First-principles data

Formula, Symmetry, Functional, Remark, Result
tetragonal Bi5 Ca8 Sn1, "I4̄, #82", r2SCAN+rVV10, -, stiffness coefficient c11 74.6 GPa; stiffness coefficient c12 16.5 GPa; stiffness coefficient c13 18.2 GPa; stiffness coefficient c33 79.4 GPa; stiffness coefficient c44 17.4 GPa; stiffness coefficient c66 14.8 GPa
cubic Cu1 Te4 Ti2, "Fd3̄m, #227", r2SCAN+rVV10, -, stiffness coefficient c11 96.6 GPa; stiffness coefficient c12 50.2 GPa; stiffness coefficient c44 25.9 GPa
tetragonal Pd1 Pt1 Zn2, "P4/mmm, #123", r2SCAN, -, stiffness coefficient c11 288 GPa; stiffness coefficient c12 106 GPa; stiffness coefficient c13 153 GPa; stiffness coefficient c33 212 GPa; stiffness coefficient c44 88.4 GPa; stiffness coefficient c66 62.4 GPa
monoclinic Hf5 N5 Sc1, "C2/m, #12", r2SCAN, -, stiffness coefficient c11 434 GPa; stiffness coefficient c12 164 GPa; stiffness coefficient c13 126 GPa; stiffness coefficient c22 395 GPa; stiffness coefficient c23 154 GPa; stiffness coefficient c33 443 GPa
triclinic C₁₀H₁₃NOS, "P1̄, #2", r2SCAN+rVV10, -, stiffness coefficient c44 7.2 GPa; stiffness coefficient c55 10.1 GPa; stiffness coefficient c66 7.0 GPa; stiffness coefficient c14 -2.2 GPa; stiffness coefficient c15 -3.8 GPa; stiffness coefficient c16 2.6 GPa
cubic Ag4 In1 Y1, "F4̄3m, #216", r2SCAN, -, stiffness coefficient c11 134 GPa; stiffness coefficient c12 71.1 GPa; stiffness coefficient c44 47.5 GPa
orthorhombic Al3 Ni1 Y1, "Pnma, #62", r2SCAN, -, stiffness coefficient c44 89.7 GPa; stiffness coefficient c55 47.0 GPa; stiffness coefficient c66 73.7 GPa
monoclinic Ba1 Cl2 Cu2 O6 Te2, "P2₁, #4", r2SCAN, -, stiffness coefficient c46 -0.3 GPa
tetragonal Co1 O6 Pt1 Te1, "P4₂nm, #102", r2SCAN+U, -, stiffness coefficient c11 250 GPa; stiffness coefficient c12 199 GPa; stiffness coefficient c13 144 GPa; stiffness coefficient c33 453 GPa; stiffness coefficient c44 95.3 GPa; stiffness coefficient c66 194 GPa
monoclinic Li1 Nb1 O3, "C2/m, #12", r2SCAN, elastically unstable, stiffness coefficient c44 -18.4 GPa; stiffness coefficient c55 26.6 GPa; stiffness coefficient c66 18.5 GPa; stiffness coefficient c15 -7.1 GPa; stiffness coefficient c25 -25.2 GPa; stiffness coefficient c35 -22.0 GPa
rhombohedral Al3 Ca1 Pd4, "R3̄m, #166", r2SCAN, -, stiffness coefficient c11 198 GPa; stiffness coefficient c12 92.6 GPa; stiffness coefficient c13 59.6 GPa; stiffness coefficient c33 76.8 GPa; stiffness coefficient c44 41.7 GPa; stiffness coefficient c14 -11.8 GPa
monoclinic Mo2 Ta5, "C2/m, #12", r2SCAN, -, stiffness coefficient c11 350 GPa; stiffness coefficient c12 156 GPa; stiffness coefficient c13 163 GPa; stiffness coefficient c22 349 GPa; stiffness coefficient c23 149 GPa; stiffness coefficient c33 349 GPa
orthorhombic Al1 Sr4 Zn3, "Pmm2, #25", r2SCAN, -, stiffness coefficient c44 17.5 GPa; stiffness coefficient c55 10.4 GPa; stiffness coefficient c66 14.3 GPa
monoclinic C₁₅H₂₂O, "P2₁, #4", r2SCAN+rVV10, -, stiffness coefficient c11 15.1 GPa; stiffness coefficient c12 8.1 GPa; stiffness coefficient c13 7.3 GPa; stiffness coefficient c22 18.8 GPa; stiffness coefficient c23 11.1 GPa; stiffness coefficient c33 24.4 GPa
orthorhombic Cu3 Sr4 Zn1, "Pmm2, #25", r2SCAN, -, stiffness coefficient c11 44.5 GPa; stiffness coefficient c12 20.7 GPa; stiffness coefficient c13 23.0 GPa; stiffness coefficient c22 55.6 GPa; stiffness coefficient c23 20.6 GPa; stiffness coefficient c33 26.1 GPa
AgCuCdSiS4, I-4, r2SCAN, -, stiffness coefficient c11 97.8 GPa; stiffness coefficient c12 66.7 GPa; stiffness coefficient c13 61.2 GPa; stiffness coefficient c33 85.2 GPa; stiffness coefficient c44 30.2 GPa; stiffness coefficient c66 32.2 GPa
SrAsS3, P1, r2SCAN+rVV10, -, stiffness coefficient c45 1.2 GPa; stiffness coefficient c46 -2.2 GPa; stiffness coefficient c56 -0.1 GPa
orthorhombic Ba1 N3 Ru1, "Cmcm, #63", r2SCAN, -, stiffness coefficient c44 35.2 GPa; stiffness coefficient c55 22.0 GPa; stiffness coefficient c66 27.7 GPa
C6H6NNaO3S, P21/c, r2SCAN+rVV10, -, stiffness coefficient c46 -1.2 GPa
PdAuF6, P-1, r2SCAN, -, stiffness coefficient c11 39.7 GPa; stiffness coefficient c12 23.3 GPa; stiffness coefficient c13 32.0 GPa; stiffness coefficient c22 57.7 GPa; stiffness coefficient c23 33.6 GPa; stiffness coefficient c33 71.9 GPa
monoclinic Fe1 Se4 V1, "Cm, #8", r2SCAN+rVV10, -, stiffness coefficient c44 40.2 GPa; stiffness coefficient c55 14.0 GPa; stiffness coefficient c66 26.7 GPa; stiffness coefficient c15 -3.1 GPa; stiffness coefficient c25 -3.0 GPa; stiffness coefficient c35 -24.9 GPa
Sr6Sb3P, P21/c, r2SCAN+rVV10, -, stiffness coefficient c44 15.4 GPa; stiffness coefficient c55 9.0 GPa; stiffness coefficient c66 18.2 GPa; stiffness coefficient c15 -0.7 GPa; stiffness coefficient c25 -3.1 GPa; stiffness coefficient c35 2.1 GPa
monoclinic O17 P6 Sr2, "P2₁, #4", r2SCAN, -, stiffness coefficient c46 -1.4 GPa
Pd3S, Cmcm, r2SCAN, -, stiffness coefficient c44 39.4 GPa; stiffness coefficient c55 38.1 GPa; stiffness coefficient c66 65.3 GPa
monoclinic Al2 Cr1 In1 S6, "C2/c, #15", r2SCAN, -, stiffness coefficient c11 125 GPa; stiffness coefficient c12 51.3 GPa; stiffness coefficient c13 51.5 GPa; stiffness coefficient c22 133 GPa; stiffness coefficient c23 57.8 GPa; stiffness coefficient c33 137 GPa
monoclinic Bi3 Ga1 O6, "P2₁/c, #14", r2SCAN, -, stiffness coefficient c46 -5.7 GPa
monoclinic Te6 V2 W1, "C2/m, #12", r2SCAN+rVV10, -, stiffness coefficient c11 43.6 GPa; stiffness coefficient c12 9.1 GPa; stiffness coefficient c13 24.1 GPa; stiffness coefficient c22 100 GPa; stiffness coefficient c23 8.7 GPa; stiffness coefficient c33 56.2 GPa
orthorhombic Br4 Cs2 Mn1, "Pnma, #62", r2SCAN+U+rVV10, -, stiffness coefficient c11 29.7 GPa; stiffness coefficient c12 8.7 GPa; stiffness coefficient c13 8.6 GPa; stiffness coefficient c22 24.2 GPa; stiffness coefficient c23 7.3 GPa; stiffness coefficient c33 18.8 GPa
monoclinic La6 Pd1 Se5, "C2/m, #12", r2SCAN+rVV10, -, stiffness coefficient c46 15.1 GPa
orthorhombic Lu1 O3 Sc1, "Pnma, #62", r2SCAN, -, stiffness coefficient c44 79.9 GPa; stiffness coefficient c55 88.0 GPa; stiffness coefficient c66 104 GPa
orthorhombic Au1 N1 Ta3, "Cmcm, #63", r2SCAN, -, stiffness coefficient c11 368 GPa; stiffness coefficient c12 186 GPa; stiffness coefficient c13 195 GPa; stiffness coefficient c22 394 GPa; stiffness coefficient c23 156 GPa; stiffness coefficient c33 375 GPa
tetragonal As3 Ca2 O2 Sc4, "I4/mmm, #139", r2SCAN, -, stiffness coefficient c11 180 GPa; stiffness coefficient c12 82.1 GPa; stiffness coefficient c13 40.4 GPa; stiffness coefficient c33 147 GPa; stiffness coefficient c44 51.1 GPa; stiffness coefficient c66 51.4 GPa